Calculated properties

InTe2Y [R3m] by r2SCAN+rVV10 -> nearest neighbours (Y–Te) 3.08 Å, nearest neighbours (In–Te) 3.39 Å
F6MnSnV [P-31c] by r2SCAN+U -> bulk over shear modulus 3.73, longitudinal sound speed 4.73 km/s, transverse sound speed 2.10 km/s, mean sound speed 2.37 km/s, Debye temperature 287 K, minimum lattice thermal conductivity 0.82 W/(m K)
Pnma YFeO3(001) on Fm-3m AgCl(110) by r2SCAN+rVV10 with HSE06 band edges -> valence offset (film less substrate) -0.39 eV, conduction offset (film less substrate) 0.89 eV
AgInxGa1−xTe2 (x = 0.25) [I-42d], substitutionally disordered alloy by r2SCAN+rVV10 -> energy of formation -0.30 eV/atom
ordered BeTe0.8Se0.2 [R3m], temperature: 300 by Boltzmann equation in PET-MAD, on a structure that the potential relaxed and DFT didn't -> mean lattice thermal conductivity at 300 K by the Boltzmann equation in a learned potential 36.58 W/(m K), lattice thermal conductivity in its best direction at 300 K by the Boltzmann equation in a learned potential 42.01 W/(m K), lattice thermal conductivity in its worst direction at 300 K by the Boltzmann equation in a learned potential 25.74 W/(m K), ratio of the best direction's lattice thermal conductivity to the worst's at 300 K by the Boltzmann equation in a learned potential 1.63, mean lattice thermal conductivity with one isotope of each element at 300 K by the Boltzmann equation in a learned potential 50.98 W/(m K), mean width of the phonons, as a share of their frequency, at 300 K by the Boltzmann equation in a learned potential 0.44 %
CrLi8 [I4/mmm] by MACE-MPA-0 (machine-learned potential) (remark: doubtful: it relaxed to a cell whose proportions differ from the given one's by over 8%) -> lowest optical phonon at the zone centre (negative if imaginary) 104.9 cm⁻¹
MoNbO6Sr2 [P21/c] by r2SCAN+U -> field gradient Vzz (Sr) -3.75 ×10²¹ V/m², field gradient's asymmetry (Sr) 0.92, quadrupole coupling size (Sr) 27.6 MHz, highest NQR line (Sr) 4.27 MHz, field gradient Vzz (Nb) 0.56 ×10²¹ V/m², field gradient's asymmetry (Nb) 0.79
hexagonal Al2CaO4, valence-band holes by r2SCAN with spin–orbit coupling -> Seebeck coefficient at 300 K (doping 1e+18 per cm³) 644 μV/K, Seebeck coefficient at 300 K (doping 1e+19 per cm³) 447 μV/K, Seebeck coefficient at 300 K (doping 1e+20 per cm³) 252 μV/K, Seebeck coefficient at 300 K (doping 1e+21 per cm³) 81 μV/K